Computed values

- Hf₄ON in P2₁/c: r2SCAN meta-GGA mean Bader charge on hafnium atoms 0.87 e, mean Bader charge on oxygen atoms -1.50 e, mean Bader charge on nitrogen atoms -1.96 e
- C10H8N2Se in P-1: r²SCAN+rVV10 average electron effective mass 2.60 m0
- NpHAt₂ in R3m: r²SCAN+rVV10 m_e* (DOS) 2.9 m0, effective density of states in the conduction band at 300 K 1.2e+20 cm⁻³, splitting between the lowest CB and the next like-spin CB 0.00 eV, m_h* 11 m0, valence band DOS mass 10 m0, effective valence band density of states (300 K) 8.1e+20 cm⁻³
- Mn5AuS8 in F-43m: r2SCAN meta-GGA mean atoms-in-molecules (AIM) basin volume for Mn 10.7 Å^3, mean atoms-in-molecules (AIM) basin volume for Au 23.6 Å^3, mean atoms-in-molecules (AIM) basin volume for S 23.1 Å^3
- Li₂PtP (lithium platinum phosphide) in R3m: r2SCAN meta-GGA ω_p 5.92 eV, Fermi velocity v_F (rms) 8.51 ×10⁵ m/s, interconnect figure of merit ρλ 12.9 ×10⁻¹⁶ Ω m², smallest principal plasma frequency 1.37 eV, highest plasma frequency ω_p in any direction 7.19 eV, ρλ along the most favorable axis 8.83 ×10⁻¹⁶ Ω m²
- MgGeP₂ in P4̄m2: r2SCAN meta-GGA V/N 21.9 Å3/atom
- Ba-Ir-Au compound Ba₇IrAu₃ in Cm: r2SCAN meta-GGA (remark: metallic, and in good metals electrons carry most of the heat) ratio of bulk to shear moduli (K/G) 2.74, longitudinal sound velocity 2.17 km s⁻¹, shear wave velocity 1.07 km s⁻¹, average sound velocity 1.20 km s⁻¹, Θ_D 105 K, κ_L,min 0.20 W m⁻¹ K⁻¹
- U-Ni-Zn compound UNi₄Zn in F4̄3m, neutral point defect Va_Zn, relative to the pure elements, supercell of 24 atoms: rMS-RPBEl (remark: doubtful: it includes the strain energy of another functional's geometry) E_form 1.49 eV
- ZnGeAs₂ in P4̄m2: r2SCAN meta-GGA quadrupole asymmetry parameter for arsenic 0.64, As quadrupolar coupling constant C_Q (absolute value) 162 MHz, highest zero-field quadrupole resonance frequency of the As nuclei 86.4 MHz
- Ir-Mg-Zn-Hf compound Ir₄MgZnHf₂ in I4/mmm: SCAN electronic density of states near the Fermi level (within about 0.2 eV) 0.166 states/eV per atom
- CsCuZrSe₃ (cesium copper zirconium selenide) in Cmcm: r²SCAN+rVV10 shifted to the HSE06 gap computed onset–gap separation (E_onset − E_gap) 0.04 eV, direct-transition absorption onset at α = 10 × 10⁴ cm⁻¹ 2.19 eV, α_dir(589 nm) 8.1 per μm, maximum theoretical PV efficiency for a 0.5-micrometer-thick absorber (direct absorption only) 29.4 %
- InMoO₄ (indium molybdenum oxide) in Cmmm: r²SCAN+U mean atoms-in-molecules (AIM) basin volume for In 11.3 Å^3, mean atoms-in-molecules (AIM) basin volume for Mo 9.7 Å^3, mean atoms-in-molecules (AIM) basin volume for O 12.8 Å^3
- SrZrBi₂O₈ (strontium zirconium bismuth oxide) in C2/m: r2SCAN meta-GGA wavenumber of the lowest-lying optical phonon at the Brillouin zone centre (negative if imaginary) 58.93 cm⁻¹
- Fe-Co compound Fe₂Co in P3̄m1: r2SCAN meta-GGA wavenumber of the lowest-lying optical phonon at the Brillouin zone centre (negative if imaginary) 213.9 cm⁻¹
- PaI₂Br in Imm2: r²SCAN+rVV10 energy above the ground-state hull 37 meV per atom, cohesive energy per atom 4.07 eV per atom, mass density 6.25 g/cm3, formation enthalpy with spin-orbit coupling -1.181 eV per atom
- In2AsP in I-42d, holes: HSE06 + spin-orbit coupling peak τ-scaled power factor σS²/τ at 300 K under the constraint abs(S) ≥ 100 μV K⁻¹ 7.0 ×10¹⁰ W/(m K² s), peak τ-scaled power factor σS²/τ at 600 K under the constraint abs(S) ≥ 100 μV K⁻¹ 33 ×10¹⁰ W/(m K² s)